Computed values

Crystal	Space group	System	Method	Remark	Result
tavorite-type LiV(PO4)F	-	-	r²SCAN+U	-	effective density of valence states at 300 K 2.8e+20 per cm³; distance to the next valence band of its spin 0.15 eV; distance to the valence top of the other spin 1.86 eV
interface of β-(AlxGa1−x)2O3 (x = 0.375) with β-(AlxGa1−x)2O3 (x = 0.125), (001) orientation, at the in-plane lattice constant of β-Ga2O3	-	-	a dielectric-dependent hybrid with spin–orbit coupling	this method failed a lab check: barrier for holes	hole barrier from the first layer into the second -0.0446 eV
YAlO2S	P4mm, No. 99	-	LAK	doubtful	hole mass (harmonic mean over directions) 0.856 m_e
R-3m CdCN2(01-12) on P42/mnm MgF2(101)	-	-	r²SCAN+rVV10	-	work of separation 0.504 J/m²; shortest distance across 2.28 Å; interface dipole -0.659 eV
CeCdV2O8	I-4m2, No. 119	temperature: 300	DFT-HSE06	-	lattice thermal conductivity in its best direction at 300 K by the Boltzmann equation in HSE06 3.00 W/(m K); mean lattice thermal conductivity with one isotope of each element at 300 K by the Boltzmann equation in HSE06 2.78 W/(m K); share of the heat-carrying phonons' scattering that is by four-phonon collisions at 300 K by the Boltzmann equation in HSE06 15.4 %; free path beyond which half of the heat is carried at 300 K by the Boltzmann equation in HSE06 8.0 nm; lattice thermal conductivity along a at 300 K by the Boltzmann equation in HSE06 2.67 W/(m K); lattice thermal conductivity along b at 300 K by the Boltzmann equation in HSE06 2.67 W/(m K)
Ca2Ag	P-62m, No. 189	-	DFT-HSE06	-	calculated band gap 0.00 eV
Sc2Mg	Cmcm, No. 63	-	DFT-r2SCAN	-	absorption of a small sphere in water (400 to 700 nm) 22 μm²/μm³; absorption of a small sphere in water (700 to 1350 nm) 5.3 μm²/μm³
PtTe	R-3m	-	LAK	-	formation energy -0.39 eV/atom